DFT results

Task: estimate the rev-vdW-DF2 result for Br$_6$Li$_2$PbSn [Pm, monoclinic].
Answer: computed band-gap energy 2.4 eV